| Formula | Space group | System | Functional | Remark | Result | lab value |
|---|---|---|---|---|---|---|
| B1 magnesium oxide | - | boron–gallium complex (B_Mg–Ga_Mg) | HSE06 hybrid DFT | - | metastable transition level above valence band (+2/+1) 5.40 eV; metastable transition level below conduction band (+2/+1) 1.14 eV; metastable transition level above valence band (+1/0) 4.79 eV; metastable transition level below conduction band (+1/0) 1.76 eV; metastable transition level above valence band (0/-1) 5.99 eV; metastable transition level below conduction band (0/-1) 0.56 eV | - |
| Fe39Co33B28 metallic glass (at.%) | - | - | r2SCAN meta-GGA | a learned potential made the glass | harmonic heat capacity (500 K) 0.528 J/(g K); harmonic heat capacity (600 K) 0.539 J/(g K) | - |
| ScNbRh6 | P-6m2, #187 | - | r2SCAN meta-GGA | - | resistivity times mean free path along worst axis 10.3 ×10⁻¹⁶ Ω m² | - |
| ditungsten boride | I4/mcm, #140 | uniaxially strained by +4.5% along [100] | r2SCAN meta-GGA | - | lattice constant c 4.687 Å; density 16.76 g/cm³; mean distance to the nearest neighbour 2.373 Å; shortest distance from W to its first shell of neighbours 2.387 Å; longest distance from W to its first shell of neighbours 3.075 Å; mean transverse strain -1.234 % | unstrained W2B (tetragonal, I4/mcm): c = 4.74 Å, density 17.09 g/cm³ (theoretical density) |
| BaMn2F6 | P-31m | - | r2SCAN+U | - | Curie temperature 7.8 K; mean field temperature 21 K; Curie Weiss temperature 21 K; magnon bandwidth 4.2 meV | - |
| SrGaWO5 | C2/c, #15 | - | r2SCAN+U shifted to the HSE06 gap | - | theoretical onset above band gap 0.22 eV; onset of direct absorption at 10 per μm 1.59 eV; efficiency of an ideal solar cell 0.5 μm thick by direct absorption 24.2 % | - |
| Mn3Zn11 | Immm, #71 | - | DFT (PBEsol) | - | lowest optical phonon at the zone centre (negative if imaginary) 30.57 cm⁻¹ | - |
| Heusler Co2MnGa | - | - | PBEsol+DMFT at 600 K with a fixed double counting | - | magnetic ions' share of the states at the poorer edge of the gap by DMFT, taken as 0 if there is no gap or a wide band sets it 0.00 %; mean lasting moment of the Mn atoms by DMFT 3.29 μB | - |
| CaThN2 | I4_1/amd, #141 | - | HSE06 hybrid DFT | - | theoretical least direct gap 1.93 eV; theoretical band gap with spin-orbit coupling 1.55 eV; theoretical least direct gap with spin-orbit coupling 1.61 eV | - |
| SrIrTeO6 | P312, #149 | - | GW (G0W0@r2SCAN) | - | quasiparticle weight at valence top 0.71; quasiparticle weight at conduction bottom 0.72 | - |
| Sn3Ge | P-4m2, #115 | - | r2SCAN meta-GGA | - | shear modulus 29.2 GPa; Young's modulus 72.8 GPa; Poisson ratio 0.25; density 5.55 g/cm³; hydrostatic bulk modulus 47.7 GPa; universal anisotropy index 0.37 | - |
| FeNi6Sb | P-6m2 | - | r2SCAN meta-GGA | - | net moment 0.73 μB per atom | - |
| Sr4Sn2N | I4_1/amd, #141 | - | r2SCAN meta-GGA | - | volume 29.5 Å³ per atom | - |
| Ca2MgRu2 | Immm, #71 | - | r2SCAN meta-GGA | - | permittivity at 633 nm (ε1) 6.4; permittivity at 633 nm (ε2) 24 | - |
| CaAu2Zn10 | Fmmm | - | r2SCAN meta-GGA | - | unscreened plasma energy of free electrons 5.89 eV; least unscreened plasma energy over polarisations 5.29 eV; lowest plasmon 10.55 eV; plasmonic quality −ε1/ε2 at 633 nm 1.1; sunlight absorbed by an opaque piece 23 %; daylight through a 10 nm film 23 % | - |
| C20H15NO3 | P-1, #2 | - | r2SCAN+rVV10 | - | energy above hull 175 meV/atom; cohesive energy 5.35 eV/atom; density 1.44 g/cm³ | - |
| P42/m La2Pd2O5(111) on Pnma GeSe(100) | - | - | r2SCAN+rVV10 | - | work of separation 1.53 J/m²; shortest distance across 1.75 Å; interface dipole -0.805 eV | - |
| CdZnTe2 | P3m1 | Te vacancy, site 1b at 1/3 2/3 0.85 | r2SCAN+rVV10 with HSE06 band edges | further charges may be stable | zero phonon line (hole capture at charge -2) 1.42 eV; relaxation energy (hole capture at charge -2) 0.26 eV; mean phonon energy (hole capture at charge -2) 16 meV; lower bound on the Huang Rhys factor (hole capture at charge -2) 15.6; classical barrier to nonradiative capture (hole capture at charge -2) 1.30 eV; emission peak if radiative (hole capture at charge -2) 1.16 eV | - |
| Zr6NbIn5 | Cmmm | - | r2SCAN meta-GGA | - | resistivity times mean free path along worst axis 32.3 ×10⁻¹⁶ Ω m² | - |
| MoAl | P4/nmm, #129 | - | r2SCAN meta-GGA | - | colour CIELAB (L*) 75; colour CIELAB (a*) 0.00; colour CIELAB (b*) -7; colour CIELAB (C*) 7 | - |
| KBiMgF6 | P-31c, #163 | - | r2SCAN shifted to the HSE06 gap+SOC | - | onset of direct absorption at 1 per μm 5.54 eV; theoretical onset above band gap 0.17 eV; onset of direct absorption at 10 per μm 5.54 eV; direct absorption at 589 nm 0.00 per μm; efficiency of an ideal solar cell 0.5 μm thick by direct absorption 0.0 % | - |
| Na3Tm2BiS6 | C2/m, #12 | - | r2SCAN meta-GGA | 4f levels left out | energy above hull 1 meV/atom; density 4.95 g/cm³; formation energy with spin-orbit coupling -1.700 eV/atom | - |
| Ca2Mg(BO3)2 | C2/m, #12 | - | r2SCAN meta-GGA | - | mean on site force constant (Ca) 112 N/m; mean on site force constant (Mg) 186 N/m; mean on site force constant (B) 636 N/m; mean on site force constant (O) 317 N/m | - |
| Sc4Ni2PtCu | R-3m, #166 | - | r2SCAN meta-GGA | - | states at Fermi level with spin-orbit coupling 0.55 per eV per atom; cohesive energy with spin-orbit coupling 4.92 eV/atom | - |